DFT results

With DFT-r2SCAN, we obtain for Al₇Ag₅Sr (Imm2) a N_4d(EF) of Sr in states/(eV·Sr atom) of 0.43, a N_4d(EF) of Ag in states/(eV·Ag atom) of 0.047 and a N_3p(EF) of Al in states/(eV·Al atom) of 0.23. Calculations on antisite Ge on the P sublattice in chalcopyrite BeGeP₂ with r2SCAN with HSE06 band edges yield a 0–0 transition energy for electron capture starting from charge state 0 of 0.96 eV, a dFC (electron capture, initial charge state 0) of 0.23 eV, a ⟨ħω⟩ (e⁻ capture, initial q = 0) of 54 meV, a lower-bound Huang-Rhys factor for capture of an electron by the defect with charge 0 of 4.3, a classical barrier for nonradiative electron capture in the 0 charge state of 0.60 eV and a PL peak position for radiative electron capture by the 0 charge state of 0.74 eV. With DFT-r2SCAN, we obtain for MgNa₃P (P4/nmm) a heat of formation of -0.44 eV/atom. Calculations on CH₃O₄PZn (R-3) with r2SCAN+SOC yield a spin splitting ΔEVB of 0.00 meV, a valence-band spin-splitting strength αv of 0.00 eV Å, a spin-splitting energy ΔE (CB) of 0.00 meV and a spin-splitting coefficient αCB of 0.00 eV Å.